First-principles data

Calculations on Li2KF3 in Immm, no. 71 with HISS yield a cell volume (12 atoms) of 137.7 Å³ and a volume per atom of 11.47 Å³.
Calculations on BaW3ReN5 in P4mm with r2SCAN+rVV10 yield a cell volume of 131.8 Å³ and a number of atoms in the cell of 10.
Calculations on Nb2Tl4S11 in P-1, no. 2 with DFT-r2SCAN yield a cell volume (34 atoms) of 907.5 Å³.
Calculations on PbSn3Se3S in P4/mmm, no. 123 with vdW-DF2 yield a cell volume of 253.6 Å³ and a number of formula units Z of 1.